Task: estimate the r2SCAN result for Sr6YRh(BO3)6 (space group R-3).
Answer: average Bader volume per Sr atom 16.2 Å^3, average Bader volume per Y atom 12.3 Å^3, average Bader volume per Rh atom 12.2 Å^3, average Bader volume per B atom 1.5 Å^3 and average Bader volume per O atom 14.6 Å^3

Q: What does r²SCAN+rVV10 give for C13H11FO4 (space group P-1, no. 2)?
A: The average Bader volume per C atom is 9.2 Å^3, the average Bader volume per H atom is 6.4 Å^3, the average Bader volume per O atom is 16.1 Å^3 and the average Bader volume per F atom is 14.4 Å^3.